PBE run on ordered Sc0.25Al0.75N (Pm-3m) (remark: doubtful: it includes the strain energy of another functional's geometry) finished: mixing energy relative to ScN and AlN in the Fm-3m structure = 151.4 meV per atom